First-principles data

When AgCuHgSnS4 in I-4 is calculated with HSE, the formation enthalpy is -0.36 eV atom⁻¹.
When BiGaO3 in Pnma is calculated with r²SCAN, the electron effective mass along b is 0.61 mₑ, the electron m* (∥ c) is 0.97 mₑ and the electron effective mass me* along the a direction is 1.0 mₑ.